{"formula": "Fe₁.₁₂₅Si₁.₈₇₅N₄", "sg": "P6₃/m, no. 176", "case": "random-alloy phase", "xc": "DFT (r2SCAN)", "average magnitude of the local Fe spin moment (atomic spheres) [μB]": 2.72, "average magnitude of the local N spin moment (atomic spheres) [μB]": 0.05}
{"formula": "Ca₃SnSe₄", "sg": "P4/mmm, no. 123", "xc": "r²SCAN+SOC", "magnitude of the valence-band spin splitting [meV]": 0.00, "coefficient α of the SOC-induced valence-band spin splitting [eV Å]": 0.00, "conduction-electron spin splitting [meV]": 0.00, "spin-splitting coefficient αCB [eV Å]": 0.00}
{"formula": "RbNpTiO₅", "sg": "C2/c, no. 15", "xc": "DFT (r2SCAN)", "magnetic moment at the Np site [μB]": 1.79}
{"formula": "Ti₃FeIr₂Ga₂Al", "sg": "Amm2, no. 38", "xc": "DFT (r2SCAN)", "D(EF) with spin-orbit interaction [per eV per atom]": 0.31}
{"formula": "LaNiAl₃", "sg": "I4mm, no. 107", "xc": "PET-OMat-S (machine-learned potential)", "lowest ω_opt(Γ) (< 0 if imaginary) [cm-1]": 98.64}
{"formula": "LaAl₃(BO₃)₄", "sg": "R32, no. 155", "case": "neutral lanthanum vacancy (V_La), in the lanthanum-rich limit", "xc": "DFT (r2SCAN)", "formation energy of the unrelaxed defect [eV]": 15.22, "net magnetic moment change Δμ [μB]": 3}
{"formula": "Sc₂SbTe", "sg": "R3m, no. 160", "xc": "DFT (r2SCAN)", "mean density of states in a window of roughly ±0.2 eV centred on EF [states/eV per atom]": 0.684, "mean Fermi speed [10⁵ m/s]": 2.890, "intraband plasma frequency ωp (isotropic average) [eV]": 2.781, "Drude plasma frequency for light polarized in the basal plane [eV]": 3.176, "Drude ħω_p (c-axis component) [eV]": 1.742, "(ρλ)_avg over directions [10⁻¹⁶ Ω m²]": 20.64}
{"formula": "K₃Gd(PO₄)₂", "sg": "P2₁/m, no. 11", "case": "at T = 300 K", "xc": "DFT (r2SCAN)", "ω at 50% κph accumulation [cm-1]": 53, "ω at 90% κph accumulation [cm-1]": 179}